1. Ba3Sn2 (P4_32_12, #96), electrons in the conduction band: HSE06 with spin–orbit coupling Seebeck coefficient at 900 K (doping 1e+18 per cm³) -166 μV/K, Seebeck coefficient at 900 K (doping 1e+19 per cm³) -316 μV/K, Seebeck coefficient at 900 K (doping 1e+20 per cm³) -311 μV/K, Seebeck coefficient at 900 K (doping 1e+21 per cm³) -132 μV/K
2. La6ScGe2S14 (P3): r2SCAN mean Bader basin volume (La) 21.0 Å³, mean Bader basin volume (Sc) 10.1 Å³, mean Bader basin volume (Ge) 12.7 Å³, mean Bader basin volume (S) 27.9 Å³
3. iron orthotantalate (I-4m2, #119): HSE06 lattice constant a 5.449 Å, lattice constant b 5.449 Å, lattice constant c 9.958 Å, density 6.758 g/cm³, mean distance to the nearest neighbour 1.974 Å, shortest distance from Ta to its first shell of neighbours 1.963 Å
4. As3Pd4Sr2(100) (I-4m2, #119), 4.3 Å thick film: HSE06 (remark: doubtful: it includes the strain energy of another functional's geometry) surface energy 1.0 J/m2
5. C12H14Br2N2PdS (P-1, #2): r2SCAN+rVV10 shifted to the HSE06 gap refractive index at 589 nm (nearly perpendicular to the bc plane) 1.78, refractive index at 589 nm (at 35° from b) 1.97, refractive index at 589 nm (at 51° from c) 2.02
6. MgMoN2 (P6_3/mmc, #194), biaxial ε∥ = -4.5%, (10-10) plane: PBEsol on HSE06 bands with spin–orbit coupling electron mobility at 300 K (mean over directions) 258.0 cm²/(V s), electron mobility at 300 K (in the strained plane, on average) 220.1 cm²/(V s), electron mobility at 300 K (normal to the strained plane) 333.8 cm²/(V s), hole mobility at 300 K (mean over directions) 1037 cm²/(V s), hole mobility at 300 K (in the strained plane, on average) 729.1 cm²/(V s), hole mobility at 300 K (normal to the strained plane) 1653 cm²/(V s)
7. Ag2SSe2Sn (Cmc2_1, #36), V_S, in the growth regime where the defect forms most readily: r2SCAN+rVV10 with HSE06 band edges formation energy with Fermi level at valence band top (charge -2) 2.67 eV
8. Cu3AsSe2S2 (C2): r2SCAN mean on site force constant (Cu) 71 N/m, mean on site force constant (As) 170 N/m, mean on site force constant (Se) 119 N/m, mean on site force constant (S) 130 N/m
9. CdCu2S3SeSn(010) (Cm, #8), CuS-terminated, with CdSnSeS beneath, from the bulk band edges: r2SCAN surface electron affinity 5.3 eV
10. Au2Mg2Sn (P4/mbm, #127): r2SCAN interband ε2 (0.5 eV) 157, interband ε2 (0.75 eV) 75, interband ε2 (1 eV) 38, interband ε2 (1.25 eV) 27, interband ε2 (1.5 eV) 27, interband ε2 (2 eV) 21
11. Li9NTe3 (Pm-3m, #221): PBE0-1/3 theoretical smallest direct gap 3.794 eV
12. InMgSn4 (C2/m, #12): r2SCAN unscreened plasma energy of free electrons 7.44 eV, least unscreened plasma energy over polarisations 6.53 eV, lowest plasmon 12.88 eV, plasmonic quality −ε1/ε2 at 633 nm 1.3, sunlight absorbed by an opaque piece 16 %, daylight through a 10 nm film 16 %
13. PdGaAl (F-43m): r2SCAN interband ε2 (3 eV) 7.0, interband ε2 (5 eV) 4.4
14. MgNi3Sn3 (R-3, #148): r2SCAN quadrupole coupling size (Ni) 9.58 MHz, highest NQR line (Ni) 5.13 MHz, field gradient Vzz (Sn) -13.6 ×10²¹ V/m², field gradient's asymmetry (Sn) 0.68
15. Ru(0001) on OsB2(110) (ruthenium diboride structure): r2SCAN+rVV10 (remark: this method failed its lab check) work of separation 4.65 J/m², work of adhesion (at most twice the metal's surface energy) 4.65 J/m², contact angle 64 degrees
16. lithium-phosphorus-sulfur glass (37.5 at.% Li, 12.5 at.% P and 50 at.% S): r2SCAN+rVV10 (remark: a learned potential made the glass) density 1.94 g/cm³